Computed values

formula & space group & method & remark & result \\
\hline
NdPuN2I & P21/m & r2SCAN & 4f levels left out & energy above hull 0.0 meV/atom; density 7.56 g/cm³; net moment without 4f moments 0.00 μB per formula unit \\
C$_{10}$H$_{6}$N$_{2}$O$_{4}$ & P$\bar{1}$ & r2SCAN+rVV10 & - & energy above hull 511 meV/atom; cohesive energy 5.15 eV/atom; density 1.69 g/cm³ \\
Zr$_{3}$O$_{3}$N$_{2}$ & Cm & r2SCAN & - & energy above hull 37 meV/atom; cohesive energy 7.27 eV/atom; density 5.06 g/cm³ \\
MgMn$_{2}$O$_{4}$ & I4$_{1}$/amd & r2SCAN+U & - & energy above hull 0.0 meV/atom; density 4.30 g/cm³ \\